{"formula": "CuInHfTe2Se", "sg": "Cmcm", "xc": "r2SCAN+rVV10", "mean Bader basin volume (Cu) [Å³]": 14.1, "mean Bader basin volume (In) [Å³]": 25.8, "mean Bader basin volume (Hf) [Å³]": 14.4, "mean Bader basin volume (Te) [Å³]": 35.2, "mean Bader basin volume (Se) [Å³]": 26.3}
{"formula": "GdFeNi4(111) surface", "sg": "Pmma", "xc": "DFT (r2SCAN)", "surface energy [J/m²]": 2.1}
{"formula": "WMoS4", "sg": "Cmm2", "xc": "r2SCAN+rVV10 with HSE06 band edges", "remark": "only lower bounds", "p type limit above valence band [eV]": -1.87, "n type limit below conduction band [eV]": -0.83}
{"formula": "CsTl2PuI6", "sg": "R3", "xc": "r2SCAN+U", "magnetisation [T]": 0.11}
{"formula": "YNi4Rh2", "sg": "I4/mmm", "xc": "DFT (r2SCAN)", "resistivity times mean free path along worst axis [×10⁻¹⁶ Ω m²]": 17.5}
{"formula": "NbWGeC3", "sg": "P3m1", "xc": "BEEF-vdW", "density of states within about 0.2 eV of the Fermi level [states/eV per atom]": 0.439}
{"formula": "Rb2Cu2NpTe4", "sg": "C2/m", "xc": "hybrid DFT (HSE06)", "calculated least direct gap [eV]": 0.80}
{"formula": "Ca2Ge2PAs3", "sg": "C2", "xc": "DFT (r2SCAN)", "volume [Å³ per atom]": 25}
{"formula": "Hf2Be2C3", "sg": "R-3m", "xc": "anisotropic Eliashberg theory in r2SCAN", "superconducting temperature by anisotropic Eliashberg theory in r2SCAN [K]": 0.0}
{"formula": "α-molybdenum disilicide", "case": "dilute-limit Pt incorporation", "xc": "DFT (r2SCAN)", "remark": "it replaces Mo; with a chemical potential of -1.41 eV for the replaced atom", "heat of solution from its element [eV]": 0.91}
{"formula": "Y3In3TiS8", "sg": "R-3m", "xc": "HSE06 + SOC", "undoped conductivity over relaxation time (300 K) [×10¹⁸ per Ω m s]": 0.0034, "undoped conductivity over relaxation time (600 K) [×10¹⁸ per Ω m s]": 0.17, "undoped conductivity over relaxation time (900 K) [×10¹⁸ per Ω m s]": 0.84}
{"formula": "V6CN", "sg": "P1", "xc": "DFT (r2SCAN)", "formation energy [eV per atom]": -0.6}
{"formula": "Pb7SnS8", "sg": "P4/mmm", "xc": "PET-OMat-S (machine-learned potential)", "lowest optical phonon at the zone centre (negative if imaginary) [cm⁻¹]": -98.53}
{"formula": "Eu3S4 (europium(II,III) sulfide)", "sg": "I-43d", "xc": "DFT (LDA)", "net magnetic moment [μB per atom]": 2.7}
{"formula": "CaAu5 on β-Ga2O3(100)", "xc": "DFT (r2SCAN)", "interface energy [J/m²]": -1.21}
{"formula": "Ba2Pt4GeSb3", "sg": "P-4m2", "case": "+0.8% biaxial strain in the (110) plane", "xc": "OFR2", "remark": "doubtful", "density of states within about 0.2 eV of the Fermi level [states/eV per atom]": 0.571}
{"formula": "P3_121 BaZnO2 (0001)/I4_1/amd BaCu2O2 (100) stack", "xc": "r2SCAN+rVV10 with HSE06 band edges", "valence offset (film less substrate) [eV]": -1.12, "conduction offset (film less substrate) [eV]": 0.27}
{"formula": "LaRhSn3", "sg": "P2/m", "xc": "DFT (r2SCAN)", "permittivity at 633 nm (ε1)": 4.2, "permittivity at 633 nm (ε2)": 17}
{"formula": "LaMnFeGe2", "sg": "I-4m2", "xc": "DFT-PBEsol", "formation energy [eV per atom]": -0.5}
{"formula": "Li2GeSeS2", "sg": "Cmc2_1", "xc": "DFT (r2SCAN)", "electron mass (along c) [m_e]": 0.64, "electron mass (along a) [m_e]": 0.82, "electron mass (along b) [m_e]": 1.0}
{"formula": "Y2V4Zn3N3", "sg": "C2/c", "xc": "DFT (r2SCAN)", "volume [Å³ per atom]": 14}
{"formula": "WNiP", "sg": "P-62m", "xc": "DFT (r2SCAN)", "mean Bader basin volume (W) [Å³]": 13.5, "mean Bader basin volume (Ni) [Å³]": 9.8, "mean Bader basin volume (P) [Å³]": 13.1}
{"formula": "low-pressure magnesium boron nitride", "case": "Si_B center", "xc": "DD-RSH-CAM", "transition level above valence band (+1/0) [eV]": 1.17, "transition level below conduction band (+1/0) [eV]": 2.37, "transition level above valence band (0/-1) [eV]": 2.27, "transition level below conduction band (0/-1) [eV]": 1.27}
{"formula": "β-germanium nitride", "sg": "P6_3/m", "xc": "hybrid DFT (HSE06)", "volume [Å³ per atom]": 12}